First-principles data

SnC (P3m1), +0.8% biaxial strain in the (0001) plane
functional: DFT-PBEsol
remark: doubtful
direction-averaged optical dielectric constant: 10.30
polarization-averaged long-wavelength refractive index: 3.210

trigonal Cd5O4(OH)2 (P-3m1)
functional: DFT-HSE06
theoretical band gap: 1.38 eV

hexagonal YPdAl
functional: DFT-r2SCAN
DOS(E_F): 0.67 per eV per atom

GaAlTe3 (Cc), Te on Ga's site
functional: r²SCAN+rVV10 with HSE06 band edges
PL band width W(300 K) for electron capture by the 0 state: 0.33 eV

orthorhombic CaCuScTe2Se (Cmcm)
functional: HSE06 + SOC
intrinsic Seebeck coefficient at 600 K with DOS scattering: 187 μV K⁻¹
intrinsic Seebeck coefficient at 900 K with DOS scattering: 72 μV K⁻¹

monoclinic V3(P2S6)2 (1 3 -3) (C2), outermost layer 2 P, subsurface 2 S and, on the other side, outermost layer 2 P, subsurface V3S10
functional: r²SCAN+rVV10
averaged surface energy E_surf: 0.56 J m⁻²
mean direction-averaged surface stress (tensile positive): 0.5 N/m

rhombohedral Ba6Pd2AgAu (R3)
functional: DFT-r2SCAN
stiffness matrix element C11: 29.9 GPa
stiffness matrix element C12: 15.2 GPa
stiffness matrix element C13: 15.7 GPa
stiffness matrix element C33: 32.0 GPa
stiffness matrix element C44: 10.5 GPa
stiffness matrix element C14: -0.6 GPa

monoclinic BaLa2RuO7 (P21/c)
functional: DFT-r2SCAN
shear modulus: 52.5 GPa
E-modulus: 134 GPa
Poisson's coefficient ν: 0.28
ρ: 6.60 g/cm³
K: 97.4 GPa
A^U: 0.17

tetragonal HfTiO4 (P-421m)
functional: DFT-PBEsol
remark: doubtful
total (electronic + ionic) dielectric constant: 136.7
lab value: HfTiO4 (phase not stated): static permittivity = 34.6 (ceramic, furnace-cooled (low) form)

rhombohedral ZnCd3Te3Se (R3m)
functional: DFT (LDA)
reciprocal of the direction-averaged inverse hole effective mass: 0.139 m₀

monoclinic Ru2Nb2C3 (C2/m), +1% (010) biaxial strain
functional: PET-OMat-S (machine-learned potential)
mean atomic volume: 12.3 A^3/atom

orthorhombic Mg6AgIn5 (Cmmm)
functional: DFT-r2SCAN
zz component of the Ag electric-field-gradient tensor in its principal axis system: 1.30 ×10²¹ V/m²
η of the EFG at Ag: 0.72

tetragonal Pt5SnSi (P4/mmm)
functional: DFT-r2SCAN
B_0: 224 GPa

monoclinic Sn2Zn3Se2Te3 (C2/m)
functional: DFT-PBEsol
density of states within about 0.2 eV of the Fermi energy: 0.232 states/eV per atom

orthorhombic BaGe6 (Cmcm)
functional: DFT-r2SCAN
PDOS(E_F) of barium 5d orbitals per eV per atom of Ba: 0.29
PDOS(E_F) of germanium 4s orbitals per eV per atom of Ge: 0.077
PDOS(E_F) of germanium 4p orbitals per eV per atom of Ge: 0.23

fcc Al(111) contact on zinc-blende ZnTe(110)
functional: r²SCAN+rVV10 with HSE06 band edges
remark: this method failed a lab check: a barrier's change between two metals on one substrate
electron Schottky barrier: 1.12 eV
hole Schottky barrier: 0.917 eV